DFT results

compound	space group	method	maximum n-type thermoelectric figure of merit at 600 K (κ_L scaled from 300 K)
Cd3TeS2	Fdd2, orthorhombic	derived from AMSET without the carriers' screening of phonons (r²SCAN's bands fitted to HSE06's, with spin-orbit coupling), and from the phonons' Boltzmann equation (r²SCAN+rVV10)	0.167